Computed values

crystal; space group; functional; remark; result
YbCl₂; Pbca; HSEsol; -; "volume of the unit cell (Z = 8) 595.0 Å³; volume per atom 24.79 Å³"
Cu₃ScO₆; Cmmm; SevenNet-0 (machine-learned potential); -; "volume of the unit cell 209.0 Å³; number of formula units Z 2"
In₄PtY; Cmcm; DFT (r2SCAN); -; "unit-cell volume 553.0 Å³; number of formula units Z 4"
CrLa₂BaO₅; Immm; r²SCAN+U; -; volume of the unit cell (Z = 2) 286.0 Å³
Sn₄NiK₃; Pmmn; DFT (PBE); -; "volume of the unit cell (Z = 2) 568.6 Å³; volume per atom 35.54 Å³"
CdHg₃SeSTe₂; Pm; DFT (r2SCAN); -; "conventional cell volume (16 atoms) 503.5 Å³; volume per atom 31.47 Å³"
Cd₂SeTe; R3̄m; PET-OMat-S (machine-learned potential); -; "unit cell volume (hexagonal axes) 315.2 Å³; number of formula units Z 3"
Au2Cu3In; P-6m2; SevenNet-l3i5 (machine-learned potential); -; "volume of the conventional unit cell 97.32 Å³; number of atoms in the cell 6; volume per atom 16.22 Å³"
K4Au2BiSb; Amm2; r²SCAN+rVV10; -; unit cell volume (16 atoms) 536.6 Å³
rock-salt ScS; Fm-3m; DFT (r2SCAN); -; "volume of the unit cell 141.3 Å³; number of atoms in the cell 8; volume per atom 17.66 Å³"
ZnFe₃; Cmmm; DFT (r2SCAN); -; "volume of the conventional unit cell 97.52 Å³; number of formula units Z 2"
Hg2SeTe; P3m1; PET-OMat-S (machine-learned potential); -; "volume of the unit cell 135.6 Å³; number of atoms in the cell 4"
orthorhombic AgCsCl₂; -; DFT (PBEsol); -; volume of the conventional unit cell (16 atoms) 455.7 Å³
CBr₃F₃Si; C2/m; HSE06+D3; -; unit cell volume (32 atoms) 807.7 Å³
YCsTe₂; P6₃/mmc; r²SCAN+rVV10; -; cell volume V (8 atoms) 310.2 Å³
spinel Fe₂CoO₄; Fd3̄m; DFT (PBEsol); doubtful; "cell volume V 515.2 Å³; number of formula units Z 8"
Zn₆La₂Ge₃; P6̄2m; MACE-MPA-0 (machine-learned potential); -; "unit-cell volume (11 atoms) 216.2 Å³; volume per atom 19.66 Å³"
Zn₃Ag₄MgCa₂; P4̄m2; DFT (r2SCAN); -; "volume of the conventional unit cell 208.1 Å³; number of atoms in the cell 10; volume per atom 20.81 Å³"
V₄CN₃; Pm3̄m; GFN1-xTB (tight binding); -; unit-cell volume (8 atoms) 67.44 Å³
Bi₉I₂; P2₁/m; r²SCAN+rVV10; -; "conventional cell volume 816.4 Å³; number of atoms in the cell 22; volume per atom 37.11 Å³"
SrPo; Fm3̄m; HSE06+D3; -; "unit-cell volume 300.7 Å³; number of atoms in the cell 8"
InAu₃Pd₄; I4/mmm; DFT (r2SCAN); -; volume of the conventional unit cell (16 atoms) 262.7 Å³
SnInAg₆; Pmm2; DFT (PBE); -; "volume of the conventional unit cell 158.4 Å³; number of atoms in the cell 8"
WPbS₂Se₂; P2/m; DFT-LDA; -; unit cell volume (Z = 1) 127.8 Å³
Ti₂SrBaO₆; I4mm; DFT (PBEsol); -; "conventional cell volume 245.7 Å³; number of atoms in the cell 20; volume per atom 12.29 Å³"
ThSbTe; P4/nmm; DFT (PBEsol); -; "volume of the unit cell 173.6 Å³; number of formula units Z 2"
Rh2ZnSi; P4/mmm; hybrid DFT (HSE06); -; "unit cell volume 51.86 Å³; number of atoms in the cell 4"
K2CdSnO4; I-4; DFT (r2SCAN); -; volume of the unit cell (Z = 2) 288.2 Å³
GaIn₅N₆; P3m1; GFN1-xTB (tight binding); -; "unit cell volume (Z = 1) 198.7 Å³; volume per atom 16.55 Å³"
Pb₃O₄; P2₁/c; rev-vdW-DF2; -; volume of the conventional unit cell (Z = 2) 264.3 Å³
Hf₂Ti₃V₂N₇; R3m; r²SCAN+rVV10; -; "unit cell volume (hexagonal axes) 411.2 Å³; number of atoms in the cell 42"
TaFeSe₃; P2₁/m; r²SCAN+rVV10; -; "unit cell volume 220.1 Å³; number of atoms in the cell 10; volume per atom 22.01 Å³"